monoclinic ZrY2O5 [C2/c], neutral zirconium on the yttrium site (Zr_Y), 32-atom cell, from the pure elements
functional: r2SCAN
ΔEf: 2.23 eV